DFT-r2SCAN gives Sr2HoNbO6 in P21/c a splitting of the top two valence bands of 0.00 eV. r2SCAN+rVV10 predicts that orthorhombic RbAgCdS2 in Cmme has a splitting of the top two valence bands of 0.36 eV. DFT-r2SCAN gives cubic PdIn6Ga2O8 in Fm-3m a splitting of the top two valence bands of 0.00 eV. DFT-r2SCAN predicts that tetragonal BeCN2 in I-42d has a splitting of the top two valence bands of 0.02 eV. DFT-r2SCAN predicts that Sr2Ag2TeSeF2 in P4mm has a splitting of the top two valence bands of 0.00 eV. DFT-r2SCAN gives Na2CdSiS4 in I-4 a splitting of the top two valence bands of 0.22 eV. r2SCAN+rVV10 gives tetragonal RbPb2Br5 in I4/mcm a splitting of the top two valence bands of 0.00 eV. r2SCAN+rVV10 predicts that monoclinic C5H4O4N2 in P2_1 has a splitting of the top two valence bands of 0.03 eV.